With DFT (r2SCAN), we obtain for Re$_{2}$Ce$_{2}$Si$_{2}$C (C2/m) a total magnetic moment of 0.00 μB/formula unit.
With rVV10+SOC, we obtain for UNBr (P4/nmm) a total magnetic moment of 1.70 μB/formula unit.
With TPSS, we obtain for Mn$_{2}$Pd$_{3}$Fe$_{3}$ (Pmmm) (remark: not the ground state) a total magnetic moment of 16.67 μB/formula unit.
Calculations on RhCo3N (Pm-3m) with DFT-LDA yield a total magnetic moment of 5.62 μB/formula unit.
With DFT-LDA, we obtain for Mo5GeB2 (I4/mcm) a total magnetic moment of 0.00 μB/formula unit.
Calculations on CrBa$_{2}$SeO$_{6}$ (Fm$\bar{3}$m) with DFT (r2SCAN) (remark: another spin order may be lower) yield a total magnetic moment of 3.67 μB/formula unit.
With r2SCAN+rVV10, we obtain for EuTl$_{2}$Cl$_{8}$ (P2/c) a total magnetic moment of 0.00 μB/formula unit.
With r2SCAN+U+rVV10, we obtain for Fe$_{2}$CaRbI$_{8}$ (P1) a total magnetic moment of 0.00 μB/formula unit.
Calculations on Fe3Ge (Pm-3m) with BEEF-vdW yield a total magnetic moment of 6.58 μB/formula unit.
With MS2, we obtain for cubic perovskite RuSrO$_{3}$ a total magnetic moment of 1.99 μB/formula unit.
With r2SCAN+D4, we obtain for Cd$_{3}$Sb$_{2}$S$_{4}$Br$_{4}$ (C2/m) a total magnetic moment of 0.00 μB/formula unit.
Calculations on CuMoTi$_{5}$Ge (Pmm2) with DFT (r2SCAN) (remark: the magnetic order is undecided) yield a total magnetic moment of 0.00 μB/formula unit.